First-principles data

Q: What does r2SCAN+rVV10 give for WMoSe₄ in P-6m2, hexagonal?
A: The cell volume is 124.2 Å³ and the number of atoms in the cell is 6.

Task: estimate the PET-OMAD-S (machine-learned potential) result for W₃MoN₄ in Pmm2, orthorhombic.
Answer: cell volume V (8 atoms) 80.40 Å³ and volume per atom 10.05 Å³

Task: estimate the MACE-MPA-0 (machine-learned potential) result for InAuO in Cmme, orthorhombic.
Answer: cell volume (Z = 4) 258.8 Å³

Q: What does PET-OMAD-S (machine-learned potential) give for Hf₂WMo₃N₆ in P3m1, trigonal?
A: The unit cell volume (12 atoms) is 125.0 Å³.

Q: What does r2SCAN+rVV10 give for NaGaOSe in Pmc2₁, orthorhombic?
A: The volume of the unit cell (Z = 2) is 157.2 Å³.

Q: What does hybrid DFT (HSE06) give for calcium hexafluorosilicate (CaSiF₆) in R-3, rhombohedral?
A: The volume of the unit cell (hexagonal axes, 24 atoms) is 363.8 Å³ and the volume per atom is 15.16 Å³.

Task: estimate the MACE-MPA-0 (machine-learned potential) result for RbFeS₂ in C2/c, monoclinic.
Answer: unit cell volume 399.6 Å³ and number of formula units Z 4

Task: estimate the DFT (PBEsol) result for La₂CuSi in Fm-3m, cubic.
Answer: conventional cell volume (Z = 4) 381.4 Å³ and volume per atom 23.84 Å³

Q: What does r2SCAN+SOC give for Mg₃Ti₂ in R-3m, rhombohedral?
A: The volume of the unit cell (hexagonal axes, 15 atoms) is 300.3 Å³ and the volume per atom is 20.02 Å³.

Q: What does DFT (PBEsol) give for BaMnSb2 in I4/mmm?
A: The unit cell volume (16 atoms) is 459.5 Å³.

Task: estimate the DFT (r2SCAN) result for Rh3SnB in P4/mbm.
Answer: unit-cell volume (Z = 2) 139.1 Å³

Task: estimate the DFT (PBEsol) result for CaGe₂O₅ in Pbam, orthorhombic.
Answer: unit cell volume 349.0 Å³ and number of formula units Z 4

Q: What does r2SCAN+rVV10 give for Rb₃(NO₂)Br₂ in P1, triclinic?
A: The cell volume (8 atoms) is 239.0 Å³.

Q: What does TM give for BaMgSb in I4/mmm?
A: The volume of the unit cell is 381.5 Å³ and the number of formula units Z is 4.

Q: What does DFT (LDA) give for VWSe2Te2 in P-6m2 (remark: doubtful)?
A: The unit-cell volume is 127.3 Å³, the number of atoms in the cell is 6 and the volume per atom is 21.21 Å³.

Task: estimate the DFT (PBEsol) result for Ta₅CuAl₄ in P4/mmm, tetragonal.
Answer: volume of the unit cell (Z = 1) 160.3 Å³

Q: What does r2SCAN+rVV10 give for AgZn₂GaSe₄ in Cm, monoclinic?
A: The unit-cell volume (16 atoms) is 376.2 Å³.

Task: estimate the DFT (PBE) result for scandium monosulfide (ScS) in Immm, orthorhombic.
Answer: volume of the unit cell (4 atoms) 71.18 Å³

Task: estimate the DFT (r2SCAN) result for SnNb₃(PO₄)₆ in R3, rhombohedral.
Answer: unit-cell volume (hexagonal axes, Z = 3) 1457 Å³ and volume per atom 14.28 Å³

Task: estimate the DFT (PBE) result for Ca₇Ge in Cmcm, orthorhombic.
Answer: unit-cell volume 1211 Å³, number of atoms in the cell 32 and volume per atom 37.85 Å³

Task: estimate the PET-OMat-S (machine-learned potential) result for CrGeO₄ in I4₁md, tetragonal.
Answer: unit-cell volume (24 atoms) 236.2 Å³

Task: estimate the DFT (r2SCAN) result for ZnGaAlO₄ in Imma, orthorhombic.
Answer: cell volume 1380 Å³ and number of formula units Z 20

Q: What does PET-OMat-S (machine-learned potential) give for beta1-NiZn in P4/mmm, tetragonal?
A: The cell volume is 24.03 Å³, the number of formula units Z is 1 and the volume per atom is 12.01 Å³.

Q: What does DFT (r2SCAN) give for LaMg₃As₃ in R3m, rhombohedral?
A: The volume of the unit cell (hexagonal axes) is 497.5 Å³, the number of atoms in the cell is 21 and the volume per atom is 23.69 Å³.

Q: What does r2SCAN+rVV10 give for MgCoCuZn₂As₃ in P2₁/m, monoclinic?
A: The unit cell volume is 274.1 Å³ and the number of atoms in the cell is 16.

Q: What does MACE-MPA-0 (machine-learned potential) give for Ga4SnSb2Se in I-42m?
A: The cell volume (16 atoms) is 462.0 Å³ and the volume per atom is 28.88 Å³.

Q: What does r2SCAN+rVV10 give for Hg2BrCl in P213?
A: The volume of the unit cell is 549.3 Å³ and the number of formula units Z is 4.

Q: What does DFT (PBEsol) give for Ni₃Co in P6₃/mmc, hexagonal?
A: The unit cell volume (Z = 2) is 83.16 Å³.

Task: estimate the DFT (r2SCAN) result for SrZnCmRuO₆ in Pc, monoclinic.
Answer: conventional cell volume 243.4 Å³ and number of atoms in the cell 20

Task: estimate the DFT (PBEsol) result for HfZr₃O₈ in Pmm2, orthorhombic.
Answer: volume of the conventional unit cell 132.2 Å³, number of formula units Z 1 and volume per atom 11.02 Å³

Task: estimate the DFT (PBEsol) result for γ′-AlCo₃ (remark: doubtful).
Answer: unit cell volume 44.00 Å³ and number of formula units Z 1

Q: What does DFT (PBEsol) give for HgZnSeTe in P3m1?
A: The unit-cell volume is 113.3 Å³, the number of atoms in the cell is 4 and the volume per atom is 28.33 Å³.